First-principles data

formula  space group  system  observed  method  remark  result
tetragonal manganese distannide  I4/mcm, tetragonal  -1.2% biaxial strain in the (110) plane  unstrained MnSn2 (I4/mcm): ordered moment = 2.33 μB (for Mn)  mBEEF  -  density of electronic states g(E) within roughly 0.2 eV on either side of the Fermi level 0.715 states/eV per atom; spin polarization ratio near the Fermi energy -41.24 %; largest on-site spin moment 3.625 μ_B
cubic GaTi₆Zn  Pm3̄, cubic  -  -  rVV10  -  formation energy from the elements -0.20 eV/atom
Se₀.₅₃Ge₀.₂₅Si₀.₂₂ glass  -  -  -  r2SCAN+rVV10  a learned potential made the glass  mass density (ρ) 4.009 g/cm^3; tensile modulus 26.435 GPa; average coordination number 2.910; avg. bond length 2.397 Å; ΔE_f -0.220 eV/atom
C14H19NO5  P-1  -  -  r2SCAN+rVV10  -  energy above the convex hull 237 meV/atom; cohesive energy 4.66 eV/atom; calculated density 1.37 g/cm^3
AuSi  C2/m  -  -  DFT-r2SCAN  -  V_zz(Si) 3.10 ×10²¹ V/m²; EFG asymmetry parameter η at the Si site 0.56
rutile niobium dioxide  P4₂/mnm, tetragonal  -  -  PBEsol+DMFT at 600 K  -  relative DMFT spectral weight of the magnetic ions at the poorer gap edge (taken as 0 for no gap or a gap set by a wide band) 0.00 %
2H-MoTe2  P63/mmc  Mo on Te's site, in the growth that favours it most  -  r2SCAN+rVV10 with HSE06 band edges  -  E_form at the VBM (q = +2) 4.30 eV; E_form at the VBM (q = +1) 3.57 eV; E_form at the VBM (q = 0) 4.08 eV; E_form at the VBM (q = -1) 4.74 eV; E_form at the VBM (q = -2) 6.17 eV
cubic InNbNi₂  Fm3̄m, cubic  -  -  DFT-r2SCAN  -  real part of the dielectric function at 633 nm 11; imaginary relative permittivity (2nk) at 633 nm 20
monoclinic C₃Mn₂Sc₄Zn₃  C2/c, monoclinic  -  -  DFT-r2SCAN  -  net spin moment 0.00 μB/atom
tetragonal GaRh₂Zn  P4/mmm, tetragonal  -  -  DFT-r2SCAN  metallic, and in good metals electrons carry most of the heat  ratio of bulk modulus to shear modulus 2.18; longitudinal acoustic velocity 5.60 km/s; speed of sound (transverse waves) 2.99 km/s; average sound speed v_avg 3.34 km/s; Debye temperature 419 K; glass limit of κ_lat 1.1 W/m-K
triclinic C₆H₂Al₂Cl₂O₄  P1̄, triclinic  -  -  rVV10  -  formation energy from the elements -1.01 eV/atom
ZnGa3ON3  P3m1  temperature: 300, grain: 20  -  DFT-r2SCAN  -  lattice thermal conductivity along the most conductive direction at 300 K (BTE, r2SCAN) 87.61 W/m-K; directionally averaged lattice thermal conductivity κ_l at 300 K for a monoisotopic composition (Peierls–Boltzmann equation, r2SCAN) 85.50 W/m-K; four-phonon scattering fraction for heat-carrying modes at 300 K from the Boltzmann transport equation with r2SCAN 5.7 %; phonon mean free path at 50% cumulative lattice thermal conductivity at 300 K (BTE, r2SCAN) 379.0 nm; r2SCAN-BTE κ_l ∥ a at 300 K 87.61 W/m-K; r2SCAN lattice thermal conductivity κ_L in the b direction at 300 K from the phonon Boltzmann equation 87.61 W/m-K
orthorhombic Ge₃Hf₃Ni₂  Cmcm, orthorhombic  -  -  DFT-r2SCAN  -  number of 4p electrons per germanium atom in filled states 3.1; occupied Ge 4p band center relative to the Fermi level -3.80 eV
CaGa2P2  P63/mmc  P vacancy, in the growth that favours it most  -  r2SCAN with HSE06 band edges  -  E_form at the VBM (q = -3) 3.54 eV
tetragonal O₂SScY  P4mm, tetragonal  conduction-band electrons  -  r2SCAN + spin-orbit coupling  -  Seebeck coefficient at 300 K and a carrier concentration of 1e+18 cm⁻³ -540 μV/K; Seebeck coefficient at 300 K and a carrier concentration of 1e+19 cm⁻³ -344 μV/K; Seebeck coefficient at 300 K and a carrier concentration of 1e+20 cm⁻³ -161 μV/K; Seebeck coefficient at 300 K and a carrier concentration of 1e+21 cm⁻³ -54 μV/K
tetragonal As₂CuLu  P4/nmm, tetragonal  -  -  DFT-r2SCAN  -  ρλ along the worst axis 217 ×10⁻¹⁶ Ω m²
LaBiO2Se  P21/m  -  -  DFT-PBEsol  -  lowest q = 0 optical phonon frequency ν_opt (minus sign if imaginary) 65.54 cm-1; relative permittivity ε_r (electronic contribution, averaged over directions) 7.405; direction-averaged n(0) 2.721
NiCo5S8  F-43m  at 600 K  -  DFT-r2SCAN  metallic, and in good metals electrons carry most of the heat; the lattice part leaves out scattering by electrons, so may be too high  lattice thermal conductivity κ_L 9.0 W/m-K; lattice thermal conductivity κ_pure of isotopically pure material 9.1 W/m-K; phonon thermal conductivity for a grain size of 100 nm 5.9 W/m-K; thermal diffusivity due to phonons 3.3 mm²/s; C_V 2.71 MJ/(m³ K); heat-capacity-weighted anharmonic linewidth (% of frequency) 1.3
monoclinic Cl₆LiRe  C2/m, monoclinic  -  -  DFT (LDA)  -  net spin moment 0.25 μB/atom
orthorhombic AgHfS₄Sc  Imma, orthorhombic  -  -  r2SCAN + spin-orbit coupling  The undoped crystal's own electrons and holes change the coefficient by 10 μV/K or more up to 10¹⁸ per cm³ at 900 K, and the second set's often at heavier doping and lower temperature too. Those values hang on the gap, and on giving electrons and holes the same relaxation time. r2SCAN usually makes a gap too narrow. HSE06 gives these bands a gap of 1.55 eV  S_a (undoped, 600 K) -80 μV/K; S_a (undoped, 900 K) -96 μV/K; intrinsic b-axis thermopower at 600 K -397 μV/K; intrinsic b-axis thermopower at 900 K -174 μV/K; intrinsic Seebeck coefficient along the c axis at 600 K 111 μV/K; intrinsic Seebeck coefficient along the c axis at 900 K 85 μV/K
monoclinic strontium orthostannate  P2₁/m, monoclinic  -  -  DFT-r2SCAN  -  mean bond length between the Sn site and its 4 nearest neighbours 1.960 Å
tetragonal Ag₂NiPt₅  I4/mmm, tetragonal  -  -  DFT-r2SCAN  -  formation energy from the elements -0.04 eV/atom
orthorhombic CuLaO₃  Ama2, orthorhombic  at 600 K  -  DFT-r2SCAN  -  phonon thermal conductivity in the a direction inside one 100 nm grain 4.3 W/m-K; b-axis lattice thermal conductivity of a single 100 nm grain 2.9 W/m-K; lattice thermal conductivity κ_L of an individual 100 nm crystallite along the c axis 2.5 W/m-K
orthorhombic vanadium digermanide  Fddd, orthorhombic  -  -  DFT-r2SCAN  -  density of electronic states g(E) within roughly 0.2 eV on either side of the Fermi level 0.629 states/eV per atom